Simulation summary

As measured, Ac2O3 (hexagonal, P-3m1) has a density of 9.19 g/cm³ (293 K). actinium oxide (C2/m) was studied in PBEsol, where its density equals 9.24 g/cm3 and its formation energy ΔEcp relative to the most competing phases equals 30 meV per atom.

Measurements on NiAl2O4 (Fd-3m) find a refractive index of 1.875 (at 589 nm). nickel aluminate (Cm) was studied in r2SCAN+U shifted to the HSE06 gap, where its long-wavelength refractive index equals 1.79, its ε_inf equals 3.20, its RI at 589 nm equals 1.81, its long-wavelength birefringence equals 0.012, its Δn at 589 nm equals 0.013 and its Vd equals 52.

Ca2La2InSnGe4 (P2/m) was studied in HSE06 (remark: doubtful: it includes the strain energy of another functional's geometry), where its mixing energy relative to La4InSnGe4 and Ca4InSnGe4 in the P4/m structure equals -17.07 meV per atom.

Within HSE06, CsMoF4 (P21/c) is found to have a calculated VBM–CBM gap of 3.6 eV.

Within r2SCAN, a neutral zinc vacancy (V_{Zn}) in Hg2CdZnS4 (I-42m) is found to have a total magnetic moment change ΔM upon vacancy formation of 0.00 μ_B.

Within r2SCAN with HSE06 band edges, the lithium/gallium antimonide (110) interface (remark: this method failed a lab check: a barrier's change between two contacts on one III–V crystal; this method failed a lab check: a barrier's change between two nitrides or other such compounds on Si or Ge) is found to have an electron injection barrier of -0.09 eV and a hole injection barrier of 0.62 eV.

Within r2SCAN+rVV10, Tl3SmHo2S6 (C2/m) is found to have an average atomic basin volume of thallium from Bader analysis of 29.4 Å3, an average atomic basin volume of samarium from Bader analysis of 17.6 Å3, an average atomic basin volume of holmium from Bader analysis of 15.3 Å3 and an average atomic basin volume of sulfur from Bader analysis of 29.0 Å3.

Within r2SCAN+rVV10 shifted to the HSE06 gap, C30H24O4P2 (P-1) is found to have a lowest photon energy with direct absorption coefficient α_dir ≥ 1 μm⁻¹ of 4.86 eV, a calculated E_onset − Eg of 0.05 eV, a lowest photon energy with direct absorption coefficient α_dir ≥ 10 μm⁻¹ of 5.10 eV, an α_dir(589 nm) of 0.00 per μm and a theoretical maximum power conversion efficiency of a 0.5 μm thick solar cell from direct absorption of 0.0 %.

PbSnCl6 (R-3) was studied in r2SCAN+rVV10, where its ΔE(VB1–VB2) equals 0.30 eV.

Within r2SCAN, Na4UO2(CO3)3 (Cc) is found to have a uranium electric field gradient (Vzz) of 93.1 ×10²¹ V/m² and a (Vxx − Vyy)/Vzz at the U site of 0.01.

Experiment gives As2Te3 (monoclinic, C2/m) a density of 6.25 g/cm³. rhombohedral arsenic telluride was studied in r2SCAN+D4, where its density equals 6.20 g/cm3 and its formation energy ΔEcp relative to the most competing phases equals 19 meV per atom.

Within r2SCAN, La3RhPt2In3 (P-62m) is found to have a plasma energy ħω_p of 3.47 eV, a vF,rms of 3.93 ×10⁵ m/s, a λ × ρ0 of 17.6 ×10⁻¹⁶ Ω m², a lowest plasma frequency ωp of 3.27 eV, an ωp,max of 3.83 eV and a ρ × λ (best axis) of 14.7 ×10⁻¹⁶ Ω m².

Within r2SCAN, NiAuBi3 (C2/m) is found to have a ρλ along the worst axis of 29.0 ×10⁻¹⁶ Ω m².

BaPb3Se4 (Cmmm) was studied in LDA (remark: doubtful), where its average high-frequency dielectric constant equals 15.19 and its direction-averaged n(0) equals 3.897.

Within r2SCAN, ordered Zr0.5Ti0.5In (P4/mmm) is found to have a density of electronic states at εF of 0.62 per eV per atom.

Within HSE06, Cr2Ta2O11 (R-3m) is found to have an ε_inf of 4.35, a refractive index of 2.09, a birefringence δ of 0.200, a normal-incidence reflectance below the band gap of 0.124 and an electronic polarizability αe of 26.4 Å³ per formula unit.

platinum digermanide (Pnnm) was studied in PBEsol, where its enthalpy of formation equals -0.4 eV per atom.

Within r2SCAN with HSE06 band edges, zirconium incorporated on the yttrium sublattice (Zr_{Y}) in Y6WO12 (R-3) (remark: further charges may be stable) is found to have a ZPL energy for hole capture by the 0 charge state of 3.37 eV, a Franck–Condon relaxation energy on hole trapping by the 0 charge state of 1.01 eV, a mean phonon energy ħω for hole capture at q = 0 of 69 meV, a lower-bound Huang-Rhys factor for capture of a hole by the defect with charge 0 of 14.6, a classical barrier for nonradiative hole capture in charge state 0 of 1.37 eV and an emission peak energy for radiative hole capture in charge state 0 of 2.36 eV.

Ba5Ga3Al2Sn (P-6m2) was studied in r2SCAN, where its calculated VBM–CBM gap equals 0.0 eV.

ordered Zr0.1875Ti0.8125 (Amm2) was studied in r2SCAN, where its interband part of Im ε(ω) at a photon energy of 0.5 eV equals 52, its interband part of Im ε(ω) at a photon energy of 0.75 eV equals 57, its interband part of Im ε(ω) at a photon energy of 1 eV equals 43, its interband part of Im ε(ω) at a photon energy of 1.25 eV equals 36, its interband part of Im ε(ω) at a photon energy of 1.5 eV equals 33 and its interband part of Im ε(ω) at a photon energy of 2 eV equals 31.

Within r2SCAN, CaPt3Si (P4mm) is found to have a net magnetic moment μ of 0.0 μB per atom.

When BiB3O6 (C2) is measured, the density is 4.896 g/cm³. Within r2SCAN, δ-bismuth triborate is found to have a density of 6.30 g/cm3, a formation energy ΔEcp relative to the most competing phases of -13 meV per atom and an energy of cohesion of 6.09 eV per atom.

lithium trihydrogen selenite (Pc) was studied in r2SCAN, where its elastic tensor component C46 equals 0.0 GPa.

LiPrAsH (P4/nmm) was studied in r2SCAN, where its density equals 5.40 g/cm3 and its formation energy ΔEcp relative to the most competing phases equals 16 meV per atom.

Within r2SCAN+rVV10 shifted to the HSE06 gap, CdPdCl4 (P21/c) is found to have a calculated E_onset − Eg of 0.26 eV, a lowest photon energy with direct absorption coefficient α_dir ≥ 10 μm⁻¹ of 2.78 eV, an α_dir(589 nm) of 0.00 per μm and a theoretical maximum power conversion efficiency of a 0.5 μm thick solar cell from direct absorption of 7.6 %.

Within SevenNet-l3i5 (machine-learned potential), InGa3PSb2As (Pmm2) is found to have an average volume per atom of 27 Å^3/atom.

Pt3Si2 (Cmcm) was studied in r2SCAN, where its bulk modulus B equals 219 GPa.

Within r2SCAN, ZnGa2 (I4/mmm) is found to have a color coordinate L* of 97, a CIE 1976 a* coordinate of 0.00, a CIE b* of 0.00 and a C* of 0.00.

YIrPO (P4/nmm) was studied in HSE06, where its calculated VBM–CBM gap equals 0.0 eV.

Within r2SCAN, As substituting for S (next to 2 Ac, 1 La and 3 Rb) in Rb2AcLaS4 (P2/m) (1 in 16) is found to have an a of 7.642 angstrom, a unit cell dimension b of 4.378 angstrom, a length of lattice vector c of 8.132 angstrom, an average distance from the dopant site to its 6 nearest neighbors of 3.269 angstrom and a per-atom volume change ΔV/V0 of 1.041 %.

Within r2SCAN, Ca2Pt4Ga3Al (P-4m2) (remark: metallic, and in good metals electrons carry most of the heat) is found to have a K/μ of 3.32, a longitudinal wave velocity of 4.13 km s⁻¹, a transverse speed of sound of 1.91 km s⁻¹, a Debye sound velocity vD of 2.16 km s⁻¹, a θD of 243 K and a lower limit of lattice thermal conductivity of 0.63 W/m·K.

Within r2SCAN+rVV10 shifted to the HSE06 gap, ordered ZnTe0.5Se0.5 (P3m1) is found to have a long-wavelength refractive index of 2.60, an ε_inf of 6.79, a RI at 589 nm of 2.81, a long-wavelength birefringence of 0.032, a Δn at 589 nm of 0.168 and a lowest photon energy with direct absorption coefficient α_dir ≥ 1 μm⁻¹ of 2.02 eV.